{"formula": "half-Heusler LuPtBi", "case": "neutral Lu monovacancy, simulation box of 24 atoms", "xc": "LDA", "average outward movement of the atoms coordinating the defect site [Å]": 0.086, "maximum host-atom displacement [Å]": 0.108}
{"formula": "SiGe5N8", "sg": "Pm", "case": "neutral Si-on-Ge antisite (site 5 of 5), 28-atom cell", "xc": "GGA-PBEsol", "average outward movement of the atoms coordinating the defect site [Å]": -0.080, "maximum host-atom displacement [Å]": 0.087}
{"formula": "trigonal ordered Sn0.5Ge0.5S0.5Se1.5", "sg": "P3m1, No. 156", "case": "neutral Se monovacancy (site 3 of 3), simulation box of 24 atoms", "xc": "PBE+D3(BJ)", "average outward movement of the atoms coordinating the defect site [Å]": 0.141, "maximum host-atom displacement [Å]": 0.143}
{"formula": "tetragonal ordered Sn0.25Ge0.75", "sg": "P-4m2, No. 115", "case": "neutral Sn on the Ge site (next to 4 Ge), simulation box of 32 atoms", "xc": "GGA-PBEsol", "average outward movement of the atoms coordinating the defect site [Å]": 0.133, "maximum host-atom displacement [Å]": 0.133}
{"formula": "trigonal ordered GaP0.25As0.5Sb0.25", "sg": "P3m1, No. 156", "case": "neutral P monovacancy, simulation box of 32 atoms", "xc": "GGA-PBE", "average outward movement of the atoms coordinating the defect site [Å]": -0.204, "maximum host-atom displacement [Å]": 0.591}
{"formula": "orthorhombic ordered Ba0.5Sr0.5TiO3", "sg": "Amm2, No. 38", "case": "neutral O monovacancy (site 2 of 4), simulation box of 30 atoms", "xc": "GGA-PBE", "average outward movement of the atoms coordinating the defect site [Å]": 0.116, "maximum host-atom displacement [Å]": 0.135}
{"formula": "trigonal GaAl5PAs5", "sg": "P3m1, No. 156", "case": "neutral P on the Al site (site 2 of 5), simulation box of 36 atoms", "xc": "GGA-PBE", "average outward movement of the atoms coordinating the defect site [Å]": 0.043, "maximum host-atom displacement [Å]": 0.320}
{"formula": "cubic Laves phase ZrMn2", "case": "neutral Zr on the Mn site, simulation box of 24 atoms", "xc": "GGA-PBEsol", "average outward movement of the atoms coordinating the defect site [Å]": 0.118, "maximum host-atom displacement [Å]": 0.118}
{"formula": "rhombohedral ordered CdGe0.5Si0.5O3", "sg": "R3, No. 146", "case": "neutral Cd on the Ge site, simulation box of 40 atoms", "xc": "r²SCAN", "average outward movement of the atoms coordinating the defect site [Å]": 0.212, "maximum host-atom displacement [Å]": 0.282}
{"formula": "monoclinic ordered PtNiSi0.5Ge1.5", "sg": "Pm, No. 6", "case": "neutral Pt monovacancy (next to 4 Ge, 4 Ni and 2 Si), simulation box of 32 atoms", "xc": "r²SCAN", "average outward movement of the atoms coordinating the defect site [Å]": -0.107, "maximum host-atom displacement [Å]": 0.300}
{"formula": "monoclinic ordered HfTa0.5Nb0.5C2", "sg": "C2/m, No. 12", "case": "neutral C monovacancy (site 4 of 4), simulation box of 32 atoms", "xc": "r²SCAN", "average outward movement of the atoms coordinating the defect site [Å]": 0.056, "maximum host-atom displacement [Å]": 0.074}
{"formula": "orthorhombic CrMnO4", "sg": "Cmmm, No. 65", "case": "neutral Mn on the Cr site, simulation box of 24 atoms", "xc": "GGA-PBE", "average outward movement of the atoms coordinating the defect site [Å]": -0.003, "maximum host-atom displacement [Å]": 0.010}
{"formula": "IrCo", "sg": "R-3m", "case": "neutral Co-on-Ir antisite, under -1.5% of biaxial strain in the (0001) plane ({111} on the underlying cubic axes), 32-atom cell", "xc": "GGA-PBE", "remark": "not the ground state", "average outward movement of the atoms coordinating the defect site [Å]": -0.029, "maximum host-atom displacement [Å]": 0.034}
{"formula": "monoclinic InGa2Al3N6", "sg": "Cm, No. 8", "case": "neutral N monovacancy (site 3 of 6), simulation box of 24 atoms", "xc": "GGA-PBE", "average outward movement of the atoms coordinating the defect site [Å]": -0.038, "maximum host-atom displacement [Å]": 0.161}
{"formula": "Sn3GeO8", "sg": "Cmmm", "case": "neutral Sn vacancy (site 1 of 2), 24-atom cell", "xc": "GGA-PBE", "average outward movement of the atoms coordinating the defect site [Å]": 0.078, "maximum host-atom displacement [Å]": 0.117}
{"formula": "monoclinic Sc5InN6", "sg": "P2/m, No. 10", "case": "neutral Sc monovacancy (site 1 of 3), simulation box of 24 atoms", "xc": "GGA-PBE", "average outward movement of the atoms coordinating the defect site [Å]": 0.138, "maximum host-atom displacement [Å]": 0.140}
{"formula": "MoZn7", "sg": "Fm-3m", "case": "neutral Mo vacancy, 32-atom cell", "xc": "GGA-PBEsol", "average outward movement of the atoms coordinating the defect site [Å]": -0.012, "maximum host-atom displacement [Å]": 0.022}
{"formula": "orthorhombic ordered Sc0.5In0.5N", "sg": "Amm2, No. 38", "case": "neutral In monovacancy (site 3 of 3), simulation box of 24 atoms", "xc": "GGA-PBE", "average outward movement of the atoms coordinating the defect site [Å]": 0.115, "maximum host-atom displacement [Å]": 0.132}
{"formula": "trigonal ordered Cd0.25Hg0.25Zn0.5S", "sg": "P3m1, No. 156", "case": "neutral Cd on the Zn site (site 1 of 2), +2.4% biaxial strain in the (0001) plane, 32-atom supercell", "xc": "GGA-PBEsol", "average outward movement of the atoms coordinating the defect site [Å]": 0.137, "maximum host-atom displacement [Å]": 0.156}
{"formula": "monoclinic ordered Ge0.2Si0.8", "sg": "Cm, No. 8", "case": "neutral Si monovacancy (site 4 of 8), simulation box of 30 atoms", "xc": "GGA-PBEsol", "average outward movement of the atoms coordinating the defect site [Å]": -0.333, "maximum host-atom displacement [Å]": 0.353}
{"formula": "rhombohedral ordered MgGe0.5Si0.5O3", "sg": "R3, No. 146", "case": "neutral Si on the Mg site (site 2 of 2), simulation box of 40 atoms", "xc": "GGA-PBEsol", "average outward movement of the atoms coordinating the defect site [Å]": 0.076, "maximum host-atom displacement [Å]": 0.110}
{"formula": "trigonal ordered GaP0.5As0.5", "sg": "P3m1, No. 156", "case": "neutral Ga monovacancy (site 5 of 6), simulation box of 36 atoms", "xc": "GGA-PBEsol", "average outward movement of the atoms coordinating the defect site [Å]": -0.172, "maximum host-atom displacement [Å]": 0.243}
{"formula": "trigonal InGa3Al2Sb6", "sg": "P3m1, No. 156", "case": "neutral Al monovacancy (site 1 of 2), simulation box of 36 atoms", "xc": "GGA-PBEsol", "average outward movement of the atoms coordinating the defect site [Å]": -0.342, "maximum host-atom displacement [Å]": 0.457}
{"formula": "ferroelectric lithium tantalate", "case": "neutral Ta on the Li site, simulation box of 40 atoms", "xc": "GGA-PBEsol", "average outward movement of the atoms coordinating the defect site [Å]": 0.009, "maximum host-atom displacement [Å]": 0.177}
{"formula": "hexagonal MgSc7", "sg": "P-6m2, No. 187", "case": "neutral Sc monovacancy (site 2 of 3), simulation box of 24 atoms", "xc": "r²SCAN", "average outward movement of the atoms coordinating the defect site [Å]": 0.014, "maximum host-atom displacement [Å]": 0.103}
{"formula": "orthorhombic ordered W0.5Mo0.5Si2", "sg": "Cmmm, No. 65", "case": "neutral W monovacancy, simulation box of 36 atoms", "xc": "GGA-PBEsol", "average outward movement of the atoms coordinating the defect site [Å]": -0.043, "maximum host-atom displacement [Å]": 0.079}
{"formula": "shandite-type Co3InSnS2", "case": "neutral S on the Sn site, simulation box of 28 atoms", "xc": "GGA-PBEsol", "average outward movement of the atoms coordinating the defect site [Å]": -0.054, "maximum host-atom displacement [Å]": 0.192}
{"formula": "triclinic ordered AlAs0.5Sb0.5", "sg": "P1, No. 1", "case": "neutral Al monovacancy (site 5 of 6), simulation box of 24 atoms", "xc": "GGA-PBEsol", "average outward movement of the atoms coordinating the defect site [Å]": -0.256, "maximum host-atom displacement [Å]": 0.483}
{"formula": "trigonal Bi7AsSe4", "sg": "P3m1, No. 156", "case": "neutral Se monovacancy (site 1 of 4), simulation box of 36 atoms", "xc": "GGA-PBE", "average outward movement of the atoms coordinating the defect site [Å]": 0.094, "maximum host-atom displacement [Å]": 0.250}
{"formula": "PbFCl-type bismuth oxide bromide", "case": "neutral Bi monovacancy, simulation box of 24 atoms", "xc": "r2SCAN+D3(BJ)", "average outward movement of the atoms coordinating the defect site [Å]": 0.244, "maximum host-atom displacement [Å]": 0.246}
{"formula": "trigonal TaWMoN3", "sg": "P3m1, No. 156", "case": "neutral N monovacancy (next to 3 Ta and 3 W), simulation box of 24 atoms", "xc": "GGA-PBEsol", "average outward movement of the atoms coordinating the defect site [Å]": -0.012, "maximum host-atom displacement [Å]": 0.058}
{"formula": "orthorhombic NbWIr2O8", "sg": "Cmmm, No. 65", "case": "neutral O monovacancy (next to 2 Ir and 1 Nb), simulation box of 24 atoms", "xc": "GGA-PBEsol", "average outward movement of the atoms coordinating the defect site [Å]": -0.120, "maximum host-atom displacement [Å]": 0.154}